First-principles data

Calculations on SrSn₃S₄ [Pm, #6] with a thermal average over PBEsol's bands (fitted to HSE06's, with spin-orbit coupling) yield a hole conductivity effective mass (HSE06 bands) of 0.404 m₀.
With a thermal average over PBEsol's bands (fitted to HSE06's, with spin-orbit coupling), we obtain for ordered In₀.₂Ga₀.₄Al₀.₄Sb [C2, #5] (carriers: holes) a hole conductivity effective mass (HSE06 bands) of 0.339 m₀.